Calculated properties

r2SCAN predicts that Ni3RuGe2 (space group Pmc21) has an E_f of -0.24 eV atom⁻¹. r2SCAN+U predicts that rhombohedral NaCu3O2 (space group R-3m) has an E_f of -0.80 eV atom⁻¹. r2SCAN gives tetragonal SrMgAsF (space group P4/nmm) an E_f of -2.30 eV atom⁻¹. r2SCAN+rVV10+SOC gives ZnIn3PTe4 (space group P1) (remark: doubtful: it includes the strain energy of another functional's geometry) an E_f of -0.44 eV atom⁻¹. r2SCAN gives AuIn8Bi2 (space group C2/m) an E_f of -0.04 eV atom⁻¹. r2SCAN gives monoclinic HfCo3Si2 (space group C2/m) an E_f of -0.57 eV atom⁻¹. r2SCAN predicts that orthorhombic Mo7B2 (space group Cmmm) has an E_f of -0.21 eV atom⁻¹. HSE06 predicts that tetragonal BeV2O6 (space group P43212) has an E_f of -2.50 eV atom⁻¹.